| formula | space group | system | method | remark | result |
|---|---|---|---|---|---|
| FeMnRh6 | P4/mmm | - | r2SCAN + SOC | - | spin-only magnetisation 0.08 T |
| CuInTe2 | R3m | - | r2SCAN meta-GGA | - | softest optical mode frequency at q = 0 (negative if unstable) 33.24 cm⁻¹ |
| GeLa5Pb3 | P6_3/mcm | - | r2SCAN meta-GGA | - | largest local moment 0.21 μB; J_s 0.00 T; magnitude of the spin polarization at the Fermi level 0.00 %; energy of the lowest non-ferromagnetic order relative to the ferromagnetic state -9 meV per magnetic atom |
| CdPo | F-43m | - | HSE06+D3 | - | calculated VBM–CBM gap 0.27 eV |
| PtSi(110)/Si0.5Ge0.5(111) interface with Sb substituted for Ge or Si | - | 0.63×10¹⁴ per cm² | r2SCAN meta-GGA | the reference site may not be converged; an idealized interface; this method failed its lab check | segregation energy from bulk Si0.5Ge0.5 -0.86 eV; segregation energy from bulk PtSi -1.82 eV |
| ZnSiN2 | R3m | - | r2SCAN+D4 | - | cell volume per atom 10.4 Å^3/atom |
| Ca2LaO6Sb | Pc | - | r2SCAN meta-GGA | - | largest longitudinal component of the piezoelectric stress tensor in any direction 0.34 C m⁻²; highest longitudinal piezoelectric charge constant d 4.1 pC/N; largest piezoelectric shear constant d 5.9 pC/N; magnitude of d_h 0.8 pC/N; maximum g_33 over all directions 22.2 mV m/N; largest squared electromechanical coupling coefficient for thickness vibration 0.3 % |
| Mg4YSe5 | I4/mmm | on the lattice of Mg4ScSe5 | BLYP | - | D(E) averaged from about 0.2 eV below to about 0.2 eV above E_F 0.190 states/eV per atom |